DFT results

Within r2SCAN+rVV10, the (001) surface plane of Zr$_{2}$Nb$_{2}$C$_{3}$ [#12] is found to have an electron work function of 3.68 eV.
Within DFT (PBEsol), Ba2GdTaO6 [Fm-3m] (on the lattice of Ba2ScTaO6) is found to have a magnetic moment of 0.70 μ_B/atom.
Na$_{3}$Sn$_{2}$ClF$_{6}$ [#167] was studied in DFT (r2SCAN), where its energy above the ground-state hull equals 0.0 meV atom⁻¹, its cohesive energy E$_{c}$ equals 3.93 eV per atom, its theoretical density equals 3.73 g/cm³ and its formation energy per atom including spin-orbit coupling equals -2.568 eV per atom.
The (110) surface plane of MoNiB$_{2}$ [#11] (d$_{slab}$ = 11.6 Å) was studied in DFT (PBEsol), where its electron work function equals 4.90 eV.
Conduction electrons in LaSiP$_{3}$ [#14] was studied in HSE06 + spin-orbit coupling, where its absolute Seebeck coefficient S(T = 600 K) at doping level N = 1e+18 cm⁻³ equals -528 μV K⁻¹, its absolute Seebeck coefficient S(T = 600 K) at doping level N = 1e+19 cm⁻³ equals -334 μV K⁻¹, its absolute Seebeck coefficient S(T = 600 K) at doping level N = 1e+20 cm⁻³ equals -177 μV K⁻¹ and its absolute Seebeck coefficient S(T = 600 K) at doping level N = 1e+21 cm⁻³ equals -97 μV K⁻¹.
Within r2SCAN0, Mg2Hf3O8 [P4332] is found to have an electronic dielectric constant of 3.26, a lowest optical phonon frequency ω$_{opt}$(Γ) of 82 1/cm and a highest Γ-point phonon frequency including LO–TO splitting of 753 1/cm.
TlPbVO$_{5}$ [#15] was studied in DFT (r2SCAN), where its r2SCAN band gap before spin-orbit correction equals 2.23 eV.
Within DFT (r2SCAN), SiO2 [C2/c] is found to have an energy above the ground-state hull of 9 meV atom⁻¹, a cohesive energy E$_{c}$ of 6.46 eV per atom and a theoretical density of 2.30 g/cm³. When SiO2 (phase not stated) is measured, the cohesive energy is 6.43 eV per atom (heats of formation) and the density is 2.65 g/cm³ (crystalline).
β-AgVO$_{3}$ [#8] was studied in r2SCAN + spin-orbit coupling (remark: The holes are so heavy that they may hop rather than move in bands, which the calculation assumes), where its intrinsic thermopower at 900 K equals -319 μV K⁻¹.
Within evGW0 from r2SCAN, CaO$_{3}$ [#41] is found to have a minimum direct band gap (evGW0) of 6.59 eV.
NH4C2HO4 [P21/c] was studied in r2SCAN+rVV10, where its first-order pressure coefficient of the electronic gap equals -69.9 meV/GPa, its calculated hydrostatic deformation potential of the gap (dE_g/dlnV) equals 1.32 eV, its calculated logarithmic volume derivative of the minimum direct bandgap equals 0.98 eV and its K equals 18.9 GPa.
LaZr$_{2}$F$_{11}$ [#72] was studied in DFT (r2SCAN), where its specific heat c$_{v}$ at 298 K equals 0.560 J g⁻¹ K⁻¹.
LaNi$_{2}$GeN [#63] was studied in DFT (r2SCAN), where its E$_{f}$ equals -0.75 eV per atom.
monoclinic Pt$_{3}$Si (temperature: 300 K) was studied in DFT (r2SCAN) (remark: metallic, and in good metals electrons carry most of the heat; the lattice part leaves out scattering by electrons, so may be too high), where its Wiedemann–Franz estimate of κ$_{e}$ at room temperature equals 26 W/m·K, its grain-interior phonon thermal conductivity parallel to a at 100 nm grain size equals 2.8 W/m·K, its lattice contribution to the thermal conductivity along b within one grain of size 100 nm equals 1.6 W/m·K and its κ$_{L}$ ∥ c (within one 100 nm grain) equals 2.5 W/m·K.
Within hybrid DFT (HSE06), Ba2NH [R-3m] is found to have a calculated E$_{g}$^dir of 2.24 eV and a calculated electronic band gap E$_{g}$ with SOC included of 1.97 eV.
MnAu$_{5}$ [#189] (under 6 GPa pressure) was studied in LDA (VWN), where its magnetic moment equals 0.70 μ_B/atom.
Within DFT (r2SCAN), BaMoN3 [C2/m] is found to have an energy above the ground-state hull of 68 meV atom⁻¹, a cohesive energy E$_{c}$ of 5.12 eV per atom and a theoretical density of 5.45 g/cm³.
Within vdW-DF-cx, GaSe [#61] is found to have a ΔE vs. competing phases of 84 meV atom⁻¹.
Within r2SCAN+U and HSE06, InAlVF$_{6}$ [#149] is found to have a wavenumber of the most intense infrared band of 568 1/cm, an intensity of the strongest IR band of 855 km/mol, a total infrared absorption intensity of 2619 km/mol and a max. polar LO freq. of 641 1/cm.
SrFeRhO$_{6}$ [#149] was studied in r2SCAN+U, where its average QTAIM atomic volume of Sr equals 17.5 Å^3, its average QTAIM atomic volume of Fe equals 6.3 Å^3, its average QTAIM atomic volume of Rh equals 10.2 Å^3 and its average QTAIM atomic volume of O equals 14.0 Å^3.
A V$_\text{In}$ center in Ca$_{3}$In$_{2}$Si$_{3}$O$_{12}$ [#230] (at the allowed chemical potentials that minimize its formation energy) was studied in r2SCAN with HSE06 band edges, where its formation energy in the +2 charge state with the Fermi level at the valence band maximum equals 4.83 eV, its formation energy in the +1 charge state with the Fermi level at the valence band maximum equals 5.64 eV, its formation energy in the -2 charge state with the Fermi level at the valence band maximum equals 9.72 eV and its formation energy in the -3 charge state with the Fermi level at the valence band maximum equals 12.43 eV.
Within vdW-DF-cx, zincblende GaP is found to have a polycrystalline shear modulus G of 51.8 GPa, a polycrystalline elastic modulus E of 128 GPa, an isotropic transverse contraction ratio of 0.240, an elastic stiffness constant C$_{11}$ of 131 GPa, an elastic stiffness constant C$_{12}$ of 58.3 GPa and an elastic stiffness constant C$_{13}$ of 58.3 GPa. In the lab, it shows a shear modulus of 58 GPa (zincblende, isotropic polycrystal average), a Young's modulus of 140 GPa, a Poisson's ratio of 0.31 (single crystal), a C11 of 141.2 GPa (cubic ZnS structure) and a C12 of 62.53 GPa (single crystal, 300 K).
F-43m GaN(100) on Cmce Ba5Sb4(001) was studied in r2SCAN+rVV10, where its work of interfacial separation equals 1.97 J m⁻², its minimum atom–atom distance between film and substrate equals 2.46 Å and its interface dipole barrier equals 1.74 eV.
Within PET-OMAD-S+D3(BJ) (machine-learned potential), CsRbSe2 [Pmc21] is found to have a softest optical mode frequency at q = 0 (negative if unstable) of 40.97 1/cm.
Within DFT (r2SCAN), the (10-11) surface of Li3In2 [R-3m] (ending in Li over In, Li and In) is found to have a surface energy σ of 0.76 J m⁻².
GaAsO$_{4}$ [#65] was studied in r2SCANh, where its E$_{f}$ equals -1.63 eV per atom. As measured, GaAsO4 (P3121) has a formation enthalpy of -240.6 kcal/mol (298 K).
ordered Si$_{1.5}$Ge$_{0.5}$C [#8] was studied in DFT (r2SCAN), where its lattice parameter a equals 5.741 Å, its b equals 3.321 Å, its length of lattice vector c equals 8.795 Å, its theoretical density equals 3.583 g/cm³, its mean nearest-neighbour distance equals 1.949 Å and its average distance between Ge and its 3 nearest neighbours equals 2.043 Å.
Sc$_{3}$Pt$_{4}$In [#166] was studied in DFT (r2SCAN), where its E$_{f}$ equals -1.18 eV per atom.
Within hybrid DFT (HSE06), TlNbWO$_{6}$ [#74] is found to have a calculated E$_{g}$^dir of 4.30 eV, a calculated electronic band gap E$_{g}$ with SOC included of 4.04 eV and a calculated minimum direct band gap with spin-orbit coupling of 4.25 eV.
amorphous Si$_{0.75}$Zr$_{0.1}$Al$_{0.09}$B$_{0.06}$O$_{1.925}$ was studied in r2SCAN with HSE06's shift (remark: a learned potential made the glass), where its calculated optical gap E$_{opt}$ from Tauc extrapolation equals 5.83 eV and its n at 633 nm equals 1.521.
Within hybrid DFT (HSE06), FrCoAlF$_{6}$ [#74] is found to have a calculated VBM–CBM gap of 5.18 eV.
Within DFT (r2SCAN), Hf$_{3}$Nb$_{2}$B$_{6}$ [#65] is found to have an imaginary part of the interband dielectric function at 0.5 eV of 43, an imaginary part of the interband dielectric function at 0.75 eV of 31, an imaginary part of the interband dielectric function at 1 eV of 18, an imaginary part of the interband dielectric function at 1.25 eV of 16, an imaginary part of the interband dielectric function at 1.5 eV of 17 and an imaginary part of the interband dielectric function at 2 eV of 20.